{"formula": "LiLaRe2O6", "sg": "R3", "case": "transition: either", "xc": "HSE06 fit to orders, Monte Carlo", "magnetic ordering temperature T_ord (total-energy mapping, HSE06) [K]": 1027}